DFT (r2SCAN) gives In₂ZnAu [#38] a states at Fermi level with spin-orbit coupling of 0.30 per eV per atom. DFT (r2SCAN) gives MoW₅V₆ [#71] a states at Fermi level with spin-orbit coupling of 0.81 per eV per atom. r2SCAN+rVV10 predicts that PdTeSe₄ [#12] has a states at Fermi level with spin-orbit coupling of 0.10 per eV per atom. DFT (r2SCAN) gives Sn₂AuPdCa [#129] a states at Fermi level with spin-orbit coupling of 0.40 per eV per atom.